Computed values

monoclinic CaCu3HfTc3O12 (P2_1/m, no. 11); r2SCAN+U; net moment per formula unit 3.0 μB